1. CaNb2Ir2 (space group I4/mmm): HSE06 hybrid DFT min. optical phonon freq. at Γ (imag. as negative) 123.8 cm-1